Task: estimate the r²SCAN+rVV10 result for Sr3AsCl3 (Pm-3m, cubic).
Answer: mean Bader effective charge QB of Sr 1.53 e, mean Bader effective charge QB of As -2.01 e and mean Bader effective charge QB of Cl -0.86 e